According to r²SCAN+rVV10, monoclinic PbHSe (space group #14) has a mean Bader basin volume (Pb) of 29.0 Å³, a mean Bader basin volume (H) of 9.2 Å³ and a mean Bader basin volume (Se) of 34.8 Å³.
At the DFT-r2SCAN level, hexagonal Ag₃Au₃Zn₁₀ (space group #189) shows a mean Bader basin volume (Ag) of 18.2 Å³, a mean Bader basin volume (Au) of 21.8 Å³ and a mean Bader basin volume (Zn) of 13.6 Å³.
According to r²SCAN+rVV10, triclinic C₁₀H₁₁AuIN₃ (space group #2) has a mean Bader basin volume (Au) of 29.0 Å³, a mean Bader basin volume (C) of 10.0 Å³, a mean Bader basin volume (N) of 12.6 Å³, a mean Bader basin volume (H) of 6.5 Å³ and a mean Bader basin volume (I) of 46.4 Å³.
According to DFT-r2SCAN, Mg2Ag8Sn (space group C2/m) has a mean Bader basin volume (Mg) of 6.4 Å³, a mean Bader basin volume (Ag) of 20.6 Å³ and a mean Bader basin volume (Sn) of 20.4 Å³.
At the r²SCAN+rVV10 level, monoclinic PtTe₂Se₂ (space group #12) shows a mean Bader basin volume (Pt) of 20.6 Å³, a mean Bader basin volume (Te) of 28.9 Å³ and a mean Bader basin volume (Se) of 29.8 Å³.
According to DFT-r2SCAN, tetragonal Pd₆ZnSb (space group #123) has a mean Bader basin volume (Pd) of 15.8 Å³, a mean Bader basin volume (Zn) of 11.5 Å³ and a mean Bader basin volume (Sb) of 16.6 Å³.
According to DFT-r2SCAN, cubic ZrTe₃O₈ (space group #206) has a mean Bader basin volume (Zr) of 9.9 Å³, a mean Bader basin volume (Te) of 18.4 Å³ and a mean Bader basin volume (O) of 15.0 Å³.
According to DFT-r2SCAN, tetragonal Th₂RuPt₃Si₄ (space group #115) has a mean Bader basin volume (Th) of 20.7 Å³, a mean Bader basin volume (Ru) of 18.5 Å³, a mean Bader basin volume (Pt) of 23.0 Å³ and a mean Bader basin volume (Si) of 11.9 Å³.